formula & space group & case & functional & remark & result & lab value \\
\hline
monoclinic Ba$_6$AsS$_2$Cl$_3$ & C2/m & - & r2SCAN+rVV10 & - & minimum barium–sulfur bond distance d$_{min}$ 3.13 angstrom; minimum barium–arsenic bond distance d$_{min}$ 3.17 angstrom; minimum barium–chlorine bond distance d$_{min}$ 3.24 angstrom & - \\
Ni4Pd5Au3 & P4/mmm & - & r2SCAN & - & shear modulus G 52 GPa; elastic modulus 143 GPa & - \\
In3GaN4 & Cm & In 3d core level, reference: indium, in space group 139 & r2SCAN & - & electron binding energy with the valence band edge E$_v$ taken as zero 442.98 eV; core-level ΔE$_b$ -0.92 eV; core-level binding energy shift due to initial-state effects -1.98 eV; final-state screening contribution to the chemical shift 1.06 eV & - \\
monoclinic Bi$_2$(SO$_4$)$_3$ & C2/c & - & r2SCAN & - & energy above the hull (EAH) 24 meV atom⁻¹; cohesive energy 4.24 eV atom⁻¹; density 4.56 g/cc; formation energy per atom including spin-orbit coupling -1.375 eV atom⁻¹ & Bi2(SO4)3 (phase not stated): density 5.08 g/cm³, formation enthalpy -2544.3 kJ/mol (298 K) \\
monoclinic RbKPuCl$_6$ & Cc & - & r2SCAN+U & - & μ$_{0M}$ 0.17 T & - \\
hexagonal TiS$_2$ & P6$_3$mc & - & HSE12s & - & calculated direct band gap 1.309 eV; harmonic mean of the directional hole effective masses 0.276 m₀ & - \\
tetragonal Mg$_5$PdGa$_4$ & P4/mmm & - & r2SCAN & - & spectral extent of optical hyperbolicity 0.00 eV; absorptive part ε$_2$ of the interband dielectric function averaged from 800 to 2500 nm 57 & - \\
amorphous Ti$_{0.5}$La$_{0.26}$Si$_{0.24}$O$_{1.87}$ & - & - & r2SCAN+rVV10 & a learned potential made the glass & vibrational specific heat (harmonic, T = 500 K) 0.643 J g⁻¹ K⁻¹; vibrational specific heat (harmonic, T = 600 K) 0.669 J g⁻¹ K⁻¹ & - \\
tetragonal IrPd$_8$ & I4/mmm & (0 0 1) surface plane, 3.9 Å slab & vdW-DF2 & doubtful: it includes the strain energy of another functional's geometry & surface energy σ 1.12 J/m2 & - \\
rhombohedral CuAu$_4$Al$_2$ & R$\bar{3}$m & - & r2SCAN & - & volume-normalised absorption cross-section of a small spherical particle in water over 400–700 nm 18 μm²/μm³; volume-normalised absorption cross-section of a small spherical particle in water over 700–1350 nm 1.6 μm²/μm³ & - \\
tetragonal RbTlCaF$_4$ & I4mm & - & r2SCAN & - & energy above the hull (EAH) 42 meV atom⁻¹; cohesive energy 4.36 eV atom⁻¹; density 4.97 g/cc; formation energy per atom including spin-orbit coupling -3.127 eV atom⁻¹ & - \\
hexagonal Mg$_2$RhGa$_3$ & P6$_3$/mmc & - & r2SCAN & - & mean Bader atomic volume of magnesium 6.4 Å^3; mean Bader atomic volume of rhodium 26.0 Å^3; mean Bader atomic volume of gallium 19.8 Å^3 & - \\